DFT results

Task: estimate the r²SCAN result for Eu2Sn in P63/mmc.
Answer: magnitude of the Sn spin magnetic moment with spin-orbit coupling 0.18 μB and total spin magnetic moment with spin-orbit coupling 13.99 μB per formula unit

Q: What does r2SCAN+rVV10 give for Cs₂PaSe₃ in Cmcm, No. 63?
A: The magnitude of the Pa spin magnetic moment with spin-orbit coupling is 0.75 μB and the total spin magnetic moment with spin-orbit coupling is 0.97 μB per formula unit.